Simulation summary

Crystal & Space group & Theory & Result \\
\hline
orthorhombic NbW & Cmmm & optB86b-vdW & unit cell volume (Z = 2) 66.70 Å³ \\
CsCl-type CsAu & Pm-3m & r²SCAN0 & cell volume 79.88 Å³; number of formula units Z 1 \\
luzonite-type As4Ga3In & - & PBE & volume of the conventional unit cell 201.7 Å³; number of atoms in the cell 8 \\
half-Heusler PtSnTi & - & r²SCAN & cell volume 237.0 Å³; number of atoms in the cell 12 \\
orthorhombic Fe4Ni2Pt & Cmmm & r²SCAN & conventional cell volume 339.4 Å³; number of formula units Z 4 \\
monoclinic Ge2HfO8Pb & P2/m & PBEsol & unit-cell volume 136.0 Å³; number of formula units Z 1 \\
rhombohedral N3WY & R3c & PET-OMat-S+D3(BJ) (machine-learned potential) & cell volume V (hexagonal axes, 30 atoms) 363.8 Å³; volume per atom 12.13 Å³ \\
Cd3Hg2S3Te2 & I-4m2 & Stillinger-Weber (force field) & volume of the unit cell (20 atoms) 563.6 Å³ \\